gold hafnium nitride (AuHfN) [I4/mmm] | r²SCAN | asymmetry parameter η of the Hf EFG tensor: 0.00 | EFG Vzz (N): 0.86 ×10²¹ V/m² | asymmetry parameter η of the N EFG tensor: 0.00
CsMgCl₃·6H₂O [C2/c] | G0W0 with the Bethe-Salpeter equation (from r2SCAN) | computed optical energy gap from BSE on top of G0W0: 7.41 eV | lowest G₀W₀-BSE excitation energy at Q = 0: 7.41 eV | computed exciton binding energy included in the optical gap: 1.13 eV
Li₄MnNb₂WO₁₂ [P1] | r2SCAN+U | energy above the ground-state hull: 43 meV per atom | calculated density: 5.32 g cm⁻³
magnesium zinc arsenide (Mg₂ZnAs₂) [Ibam], -1.5% uniaxial strain along [001] | PET-OMAD-S (machine-learned potential) | volume: 19.4 Å³ per atom
HgGa₂Si₆Se₂ [R-3m] | r2SCAN+rVV10 | computed minimum vertical gap between the valence and conduction bands: 1.31 eV
HfRu(CN)₆ [Fm-3m] | HSE | computed energy band gap: 3.81 eV
magnesium nickel iron oxide (Mg₆NiFeO₈) [Pmmm] | r²SCAN | Neel temperature: 417 K | molecular-field ordering temperature: 586 K | Weiss constant θ: -490 K | magnon bandwidth: 189 meV | fastest spin-wave speed: 36 km/s
GeS2 [P42/nmc] | GW (G0W0@r2SCAN) | computed widest gap in the density of states around EF: 2.771 eV | computed HOMO-LUMO gap: 2.771 eV [experimental value: GeS2 (phase not stated): band gap = 3.4 eV]